Computed values

crystal	symmetry	functional	remark	result
AuNaCO3	P63/mcm	r2SCAN	-	total spin moment 0.00 μB/formula unit
HgAg2P2	C2/m	r²SCAN+rVV10	-	total magnetic moment per formula unit 0.00 μB
PdFe5N4	P-4m2	r2SCAN	-	total magnetic moment per formula unit 3.22 μB
Zr2ReH6	I4/mmm	PBEsol	-	magnetic moment per formula unit 0.00 μB
TiCaF5	C2/c	PBE	-	total magnetic moment per formula unit 1.00 μB
Mg2ZnS3	Cc	r²SCAN+rVV10	-	magnetic moment 0.00 μB/formula unit
Cd2Sr6As2S5	R-3m	r2SCAN	-	total spin moment 0.00 μB/formula unit
TbCoC2	Amm2	r2SCAN	4f moments left out	magnetic moment per formula unit 0.00 μB
RbPO3	P1	r2SCAN	-	magnetic moment 0.00 μB per formula unit
PrTeCl	P4/nmm	PBEsol+D3(BJ)	other calculations of this phase find no net moment	magnetic moment per formula unit 2.06 μB
ilmenite-type BiNaO3	-	r2SCAN	-	total magnetic moment per formula unit 0.00 μ_B
Y2O6S	I-42m	r2SCAN	-	total magnetic moment 0.00 μB per formula unit
Ta7Sb	Im-3m	r2SCAN	-	total magnetic moment 0.00 μB per formula unit
InCd4Cu3Pd2	P4/mmm	r2SCAN	-	magnetic moment 0.00 μB/formula unit
Al6Tl8Si6O24ClF	P23	r2SCAN	-	total magnetic moment 0.00 μB/formula unit
Cu5CdO6	Cm	PBEsol	another spin order may be lower	magnetic moment 0.85 μB per formula unit